{"formula": "defect chalcopyrite cadmium selenogallate", "xc": "r2SCAN+rVV10", "unit cell volume [Å³]": 357.0, "number of atoms in the cell": 14}
{"formula": "monoclinic Ba7B16O31", "sg": "No. 5", "xc": "DFT-r2SCAN", "cell volume V [Å³]": 1485, "number of atoms in the cell": 108}
{"formula": "β-HfB2O5", "xc": "DFT-r2SCAN", "volume of the unit cell [Å³]": 270.7, "number of atoms in the cell": 32}
{"formula": "orthorhombic Ag12Ga3Au", "sg": "No. 42", "xc": "DFT-HSE06", "volume of the unit cell (Z = 4) [Å³]": 1110, "volume per atom [Å³]": 17.35}